First-principles data

According to DFT-r2SCAN, wulfenite (PbMoO4) in I41/a has a conventional cell volume of 359.8 Å³ and a number of formula units Z of 4.
At the PET-MAD-S 1.6 (machine-learned potential) level, Ge2SiSnTe8 in P-4, No. 81 shows a conventional cell volume of 431.0 Å³ and a number of formula units Z of 1.
According to DFT-PBE, C3NbTa2 in Fmmm, No. 69 has a conventional cell volume of 269.3 Å³ and a number of formula units Z of 4.
At the DFT-r2SCAN level, Ag3MgPt5 in P31m, No. 157 shows a conventional cell volume (Z = 1) of 142.7 Å³ and a volume per atom of 15.85 Å³.
According to DFT-r2SCAN, Cd3Hg2Se5 in R3m, No. 160 has a conventional cell volume (hexagonal axes) of 877.6 Å³, a number of atoms in the cell of 30 and a volume per atom of 29.25 Å³.
At the DFT-PBEsol level, Ag7Co3 in C2/m, No. 12 shows a conventional cell volume (20 atoms) of 297.7 Å³.
At the PET-OMAD-S (machine-learned potential) level, MoNbV2 in C2, No. 5 shows a conventional cell volume (Z = 2) of 117.3 Å³.
At the r2SCANh level, CaOSZn in P6_3mc, No. 186 shows a conventional cell volume of 138.0 Å³ and a number of atoms in the cell of 8.
According to DFT-r2SCAN, HfTaCd in P4/nmm has a conventional cell volume of 121.5 Å³, a number of formula units Z of 2 and a volume per atom of 20.25 Å³.
At the PET-OMat-S (machine-learned potential) level, FeN in I4/mmm, No. 139 shows a conventional cell volume (Z = 2) of 32.84 Å³.
According to DFT-HSE06, Nb2O5 in I-4 has a conventional cell volume (70 atoms) of 954.1 Å³.
According to SevenNet-0 (machine-learned potential), ScInSi2O7 in C2 has a conventional cell volume of 267.2 Å³ and a number of atoms in the cell of 22.